Task: estimate the r2SCAN meta-GGA result for BaCa₂Pt (Cmcm, no. 63).
Answer: unscreened free-electron (Drude) plasma energy 2.40 eV, minimum unscreened ħω_p over polarizations 2.20 eV, energy of the lowest plasmon mode 8.80 eV, plasmonic figure of merit −ε′/ε″ at 633 nm 0.63, solar absorptance αs (opaque) 44 % and daylight transmittance of a 10 nm film 48 %

Q: What does r2SCAN meta-GGA give for ZrCo₄Ni (F-43m, no. 216)?
A: The calculated band gap is 0.0 eV.

Q: What does HSE06 hybrid DFT give for ordered K₁.₅Na₀.₅TeO₄ (P-3m1, no. 164)?
A: The calculated band gap is 4.5 eV.

Task: estimate the r2SCAN meta-GGA result for Ba₃Mg₄Zn₄ (Immm, no. 71).
Answer: hyperbolic bandwidth 0.00 eV and mean ε2 over 800–2500 nm (interband only, no Drude term) 38